Calculated properties

1. sodalite-type Mg4P6N12S, Tb_Mg: r²SCAN with HSE06 band edges photoluminescence linewidth at 300 K for recombination of a valence-band hole with the defect in charge state 0 0.63 eV
2. Mg2TeS [P3m1], Dy_Mg, site 1a at 0 0 0: r²SCAN+rVV10 with HSE06 band edges (remark: further charges may be stable) photoluminescence linewidth at 300 K for recombination of a valence-band hole with the defect in charge state 0 0.39 eV
3. B4C [Cm], H on C's site, site 2a at 0.57 0 0.92: DD-RSH-CAM luminescence band width at 300 K for capture of an electron by the defect with charge 0 0.56 eV
4. CdI2-type SnSe2, Ga_Sn: r²SCAN+rVV10 with HSE06 band edges luminescence band width at 300 K for capture of an electron by the defect with charge 0 0.32 eV
5. Cs2Ac2ZrSe6 [C2/m], N_Se, site 4i at 0.23 0 0.31: r²SCAN+rVV10 with HSE06 band edges luminescence band width at 300 K for capture of an electron by the defect with charge 0 0.50 eV
6. AgBiF4 [P4/mmm], v_F: r²SCAN with HSE06 band edges photoluminescence linewidth at 300 K for recombination of a valence-band hole with the defect in charge state -1 0.63 eV
7. TmAcWO6 [P312], Gd_Ac: r²SCAN with HSE06 band edges (remark: further charges may be stable) luminescence band width at 300 K for capture of an electron by the defect with charge +1 0.72 eV
8. Ba6SrZr(BO3)6 [R-3], N_O, site 18f at 0.04 0.15 0.38: r²SCAN with HSE06 band edges luminescence band width at 300 K for capture of an electron by the defect with charge 0 0.78 eV
9. CaV2O6 [C2/m], V on Ca's site: r²SCAN with HSE06 band edges luminescence band width at 300 K for capture of an electron by the defect with charge +2 0.49 eV
10. Al4SbAs3 [P-43m], v_Sb: r²SCAN+rVV10 with HSE06 band edges (remark: further charges may be stable) photoluminescence linewidth at 300 K for recombination of a valence-band hole with the defect in charge state -1 0.35 eV
11. 2H-MoS2 [P63/mmc], K on Mo's site: DD-RSH-CAM luminescence band width at 300 K for capture of an electron by the defect with charge -1 0.23 eV
12. rhombohedral BiI3, Te_I: r²SCAN+rVV10 with HSE06 band edges luminescence band width at 300 K for capture of an electron by the defect with charge 0 0.37 eV
13. Sr5Ga6O14 [P21/c], Mg on Ga's site, site 4e at 0.27 0.09 0.75: r²SCAN with HSE06 band edges luminescence band width at 300 K for capture of an electron by the defect with charge 0 0.72 eV
14. In2MoO6 [P4_2/mnm], In_i: r²SCAN with HSE06 band edges (remark: further charges may be stable) photoluminescence linewidth at 300 K for recombination of a valence-band hole with the defect in charge state +2 0.54 eV
15. cerussite (PbCO3) [Pnma], Pb_i: r²SCAN with HSE06 band edges (remark: further charges may be stable) photoluminescence linewidth at 300 K for recombination of a valence-band hole with the defect in charge state 0 0.53 eV
16. Ca2SnO4 [Pbam], O_i: r²SCAN with HSE06 band edges photoluminescence linewidth at 300 K for recombination of a valence-band hole with the defect in charge state -2 0.62 eV